Simulation summary

| compound | space group | method | surface energy of the lowest termination of the easiest face [J/m²] | work function of the lowest termination of the easiest face [eV] |
|---|---|---|---|---|
| KCd$_{2}$Ge$_{2}$ | I4/mmm, #139 | r²SCAN | 0.31 | 1.89 |